Ca2AsCl (P3m1)
functional: DFT-PBEsol
unit cell volume: 116.4 Å³
number of atoms in the cell: 4

Dy2FeCo2Ga9 (Cmcm)
functional: DFT-PBE
unit cell volume (56 atoms): 892.6 Å³
volume per atom: 15.94 Å³

Ag2Ga5 (C2/m)
functional: DFT-r2SCAN
volume of the unit cell: 247.8 Å³
number of formula units Z: 2
volume per atom: 17.70 Å³

chalcopyrite ZnSnN2
functional: PBEsol+SOC
cell volume V (16 atoms): 214.2 Å³